Simulation summary

Q: What does PBEsol+DMFT at 600 K with a fixed double counting give for LaFeSi (space group P4/nmm) (double counting: fixed, kelvin: 600)?
A: The magnetic-ion PDOS normalized to the total DOS at the poorer DMFT gap edge (0 when the gap is absent or determined by a wide band) is 0.0 %.